DFT results

potassium protactinium sulfide (K5PaS5) (C2/m, no. 12) | r²SCAN+rVV10 | S 3p-band center vs. VBM (occupied states): -1.00 eV
silver titanium fluoride (Ag2TiF8) (P-3m1, no. 164) | r²SCAN shifted to the HSE06 gap | refractive index for 589 nm light polarised normal to the c axis: 1.78 | real part of the refractive index for E ∥ c at 589 nm: 4.05
calcium nickel rhodium silicide (Ca2NiRhSi2) (P-4m2, no. 115) | r²SCAN | Ni 3d orbital occupancy per atom: 8.9 | band center ε_3d − EF of occupied Ni states: -2.45 eV | Rh 4d orbital occupancy per atom: 8.5 | band center ε_4d − EF of occupied Rh states: -3.42 eV | Si 3p orbital occupancy per atom: 3.4 | band center ε_3p − EF of occupied Si states: -3.10 eV
AlAsO4 (P3121) | r²SCAN (remark: signs depend on the cell's orientation) | NLO coefficient d11: 0.82 pm/V
film of I4/mmm MoSi2 (001) on R-3 MgPdF6 (01-12) | r²SCAN+rVV10 | smallest cross-interface atomic separation: 1.61 Å | interface dipole Δ: -2.75 eV
ordered Hf0.5Ti0.5S2 (P2/m, no. 10) | r²SCAN+SOC (remark: The undoped crystal's own electrons and holes change the coefficient by 10 μV/K or more up to 10¹⁹ per cm³ at 600 K and up to 10¹⁹ at 900 K, and the second set's often at heavier doping and lower temperature too. Those values hang on the gap, and on giving electrons and holes the same relaxation time. r2SCAN usually makes a gap too narrow. HSE06 gives these bands a gap of 1.08 eV) | intrinsic carrier conc. (T = 300 K): 1.6e+15 cm⁻³ | intrinsic carrier conc. (T = 600 K): 1e+18 cm⁻³ | intrinsic carrier conc. (T = 900 K): 1.2e+19 cm⁻³
Y2Mg3Al2 intermetallic (Cmmm, no. 65) | r²SCAN | plasma frequency: 3.42 eV | Fermi-surface rms average of vF: 4.61 ×10⁵ m/s | product of resistivity and mean free path: 21.6 ×10⁻¹⁶ Ω m² | lowest plasma frequency ωp: 2.55 eV | ħω_p (max): 4.15 eV | resistivity–mean free path product along the best axis: 14.9 ×10⁻¹⁶ Ω m²
potassium dysprosium selenide (KDySe2) (R-3m, no. 166) | r²SCAN+rVV10 shifted to the HSE06 gap | refractive index for 589 nm light polarised normal to the c axis: 2.47 | real part of the refractive index for E ∥ c at 589 nm: 2.30
cesium sodium magnesium iodide (Cs3Na3MgI8) (R-3m, no. 166) | r²SCAN+rVV10 | formation energy: -1.5 eV per atom
nickel platinum sulfide (NiPtS4) (C2/m, no. 12) | r²SCAN+rVV10 | calculated VBM–CBM gap: 0.0 eV
barium zinc oxide (Ba3ZnO4) (R-3c, no. 167), (0001)-oriented surface, terminated by a half-occupied layer of O over Ba3ZnO3 | r²SCAN | surface energy per unit area: 0.5 J/m^2
C8H20I4N2Pb (P21/c, no. 14) | r²SCAN+rVV10 shifted to the HSE06 gap | n∞: 1.98 | ε_inf: 3.93 | optical constant n at 589 nm: 2.11 | optical anisotropy Δn in the long-wavelength limit: 0.073 | birefringence Δn at 589 nm: 0.136 | photon energy at which the direct absorption coefficient reaches 1 μm⁻¹: 2.71 eV
Ti5AlSn2 intermetallic (I4/mcm, no. 140) | r²SCAN | partial DOS of Ti 3d states at EF per eV and Ti atom: 1.17 | partial DOS of Al 3p states at EF per eV and Al atom: 0.20 | partial DOS of Sn 5s states at EF per eV and Sn atom: 0.016 | partial DOS of Sn 5p states at EF per eV and Sn atom: 0.15
titanium manganese boride (Ti3Mn5B2) (P4/mbm, no. 127) | r²SCAN | mean Bader charge on titanium atoms: 1.23 e | mean Bader charge on manganese atoms: -0.28 e | mean Bader charge on boron atoms: -1.15 e
Sc3MoN4 (P2/c) | r²SCAN | formation energy: -1.8 eV per atom
calcium niobium nitride (Ca2NbN3) (C2/c, no. 15) | rSCAN | calculated VBM–CBM gap: 2.7 eV
Y2NbNi9 intermetallic (P4/mmm, no. 123) | r²SCAN | imaginary dielectric function ε2 (interband only) at 0.5 eV: 5.8 | imaginary dielectric function ε2 (interband only) at 0.75 eV: 7.9 | imaginary dielectric function ε2 (interband only) at 1 eV: 24 | imaginary dielectric function ε2 (interband only) at 1.25 eV: 33 | imaginary dielectric function ε2 (interband only) at 1.5 eV: 40 | imaginary dielectric function ε2 (interband only) at 2 eV: 37
barium magnesium hafnium oxide (BaMg2Hf2O7) (I4/mmm, no. 139) | r²SCAN | shear modulus μ: 103 GPa | Young's modulus of elasticity: 254 GPa | Poisson ratio: 0.24 | D_calc: 7.16 g/cm3 | K: 160 GPa | AU: 0.12
potassium gold hydride (K2AuH3) (C2/c, no. 15) | r²SCAN | mean Bader charge on potassium atoms: 0.80 e | mean Bader charge on gold atoms: -0.32 e | mean Bader charge on hydrogen atoms: -0.42 e
sodium tin vanadium bromide (NaSn2VBr8) (P2/m, no. 10) | r²SCAN+U+rVV10 | electron effective mass m*: 5.00 m_e
F-43m ZnS (111)A covered by P-3m1 SnS2 (0001) | r²SCAN+rVV10 with HSE06 band edges | VBM of SnS2 relative to ZnS: -1.48 eV | CBM of SnS2 relative to ZnS: -2.60 eV
Sr2Ni15Zn2 (R-3m) | r²SCAN | net magnetization: 0.33 T | spin polarization at EF: -66 %
Ga3AlPAs3 (R3m), +2.4% biaxial strain in the (11-20) plane, other dimensions held | PET-OMAD-S (machine-learned potential) | lowest zone-center optical phonon frequency (negative if imaginary): 48.98 cm^-1
Na3Li3Sc2F12 (Ia-3d) | r²SCAN (remark: without LO-TO splitting) | ω_max(Γ): 608 cm^-1
Bi3Al3KCs2H3 (R3, no. 146) | SevenNet-l3i5 (machine-learned potential) | bulk elastic modulus: 13 GPa
UPO4Cl (Cmcm, no. 63) | r²SCAN+U | √⟨u_a²⟩ of O at 298 K: 0.106 Å | u_rms(O) along b at 298 K: 0.094 Å | root mean square atomic displacement (O, ∥ c, 298 K): 0.114 Å | √⟨u_a²⟩ of Cl at 298 K: 0.100 Å | u_rms(Cl) along b at 298 K: 0.100 Å | root mean square atomic displacement (Cl, ∥ c, 298 K): 0.185 Å
Au4Sr4As3P (Imm2, no. 44) | HSE06 | lowest zone-center optical phonon frequency (negative if imaginary): 24.67 cm^-1
strontium gold silicide (SrAu6Si) (R-3m, no. 166), (10-10)-oriented surface, 7.7 Å thin film | PBEsol | surface energy per unit area: 0.6 J/m^2
ordered Al0.5Ga0.5F3 (R-3, no. 148) | PBEsol | lowest zone-center optical phonon frequency (negative if imaginary): 119.6 cm^-1 | average high-frequency dielectric constant: 2.163 | n_avg (long-wavelength limit, mean over directions): 1.471 | birefringence (ne − no): 0.004
lanthanum rhodium silicide (LaRhSi2) (Pnma, no. 62) | r²SCAN | unscreened Drude plasma energy: 2.03 eV | lowest unscreened intraband plasma energy over electric-field directions: 1.44 eV | lowest plasmon frequency: 15.16 eV | solar absorptivity of the opaque material: 46 % | visible light transmittance of a 10 nm film: 29 % | width of the photon-energy range with hyperbolic dispersion: 0.00 eV
dhcp Y | r²SCAN | stiffness coefficient c11: 72.4 GPa | stiffness coefficient c12: 29.1 GPa | stiffness coefficient c13: 16.6 GPa | stiffness coefficient c33: 80.7 GPa | stiffness coefficient c44: 23.4 GPa
barium chromium niobium oxide (Ba4CrNb3O12) (Im-3m, no. 229) | HSE06 | maximum absolute site-projected moment within Cr spheres: 2.42 μ_B | maximum absolute site-projected moment within Nb spheres: 0.30 μ_B